* ScInO<sub>3</sub> (Imma), constrained to the YScO<sub>3</sub> lattice: HSE lowest optical phonon at the zone centre (negative if imaginary) 65.76 cm⁻¹
* PtRhFeMg (F-43m): r²SCAN site moments (Fe) 3.50 μB, site moments (Rh) 0.70 μB, site moments (Pt) 0.33 μB
* (001) Zn<sub>13</sub>Co surface (C2/m), outermost layer a half-occupied layer of Zn, subsurface Zn and 2 Zn: r²SCAN surface energy 1.16 J/m2
* Sn<sub>3</sub>Pt<sub>2</sub>Y<sub>3</sub> (P-62m): r²SCAN states at the Fermi level 0.41 per eV per atom
* Au<sub>6</sub>ScCa<sub>5</sub> (Cmmm): r²SCAN states at the Fermi level per eV per atom of its element (Ca 3d) 0.55, states at the Fermi level per eV per atom of its element (Sc 3d) 1.35, states at the Fermi level per eV per atom of its element (Au 5d) 0.059
* Sr<sub>2</sub>PAt (R-3m), neutral vacant strontium site, 28 atoms per supercell, pure elements as reference: r²SCAN defect formation energy 4.96 eV
* (001) Sn<sub>2</sub>Be<sub>2</sub>As<sub>3</sub>P surface (C2), outermost layer a half-occupied layer of As, subsurface Sn, from the bulk band edges: r²SCAN surface electron affinity 3.79 eV
* Cd<sub>2</sub>Br<sub>3</sub>Cl (Pm): r2SCAN+rVV10 hole mass (at 14° from the normal to the ab plane) 1.1 m_e, hole mass (along b) 2.8 m_e, hole mass (at 14° from a) 3.4 m_e
* trigonal Ti<sub>2</sub>C (R-3m): r²SCAN mean Bader basin volume (Ti) 12.8 Å³, mean Bader basin volume (C) 14.0 Å³
* ReTi<sub>2</sub>B<sub>2</sub> (P4/mbm): r2SCAN with spin–orbit coupling (remark: The undoped crystal's own electrons and holes change the coefficient by 10 μV/K or more up to 10²¹ per cm³ at 300 K, up to 10²¹ at 600 K and up to 10²¹ at 900 K, and the second set's often at heavier doping and lower temperature too. Those values hang on the overlap, and on giving electrons and holes the same relaxation time. r2SCAN can close a real gap. HSE06 gives these bands no gap) undoped conductivity over relaxation time (300 K) 290 ×10¹⁸ per Ω m s, undoped conductivity over relaxation time (600 K) 300 ×10¹⁸ per Ω m s, undoped conductivity over relaxation time (900 K) 310 ×10¹⁸ per Ω m s
* Na4PoSe (P4/mmm): r2SCAN+rVV10 energy above hull 20 meV/atom, cohesive energy 2.69 eV/atom, density 3.54 g/cm³, formation energy with spin-orbit coupling -1.041 eV/atom
* Sc<sub>2</sub>H<sub>4</sub>S (R-3m): r²SCAN electrons per atom (filled shells, Sc 3d) 1.8, band centre from the Fermi level (filled shells, Sc 3d) -4.87 eV, electrons per atom (filled shells, H 1s) 1.2, band centre from the Fermi level (filled shells, H 1s) -5.67 eV, electrons per atom (filled shells, S 3p) 4.8, band centre from the Fermi level (filled shells, S 3p) -4.80 eV
* Ir<sub>5</sub>Fe (Cmmm): r²SCAN density 20.13 g/cm³, energy above competing phases 26 meV/atom, states at Fermi level 0.85 per eV per atom
* TiZr<sub>3</sub>Am<sub>4</sub>O<sub>14</sub> (R-3m): r²SCAN calculated band gap 0.50 eV
* CrAlNa<sub>2</sub>O<sub>4</sub> (P2/m): r2SCAN+U distance to the next valence band of its spin 0.05 eV
* Bi<sub>3</sub>AsS<sub>3</sub> (P2<sub>1</sub>/m): SOGGA energy of formation -0.24 eV/atom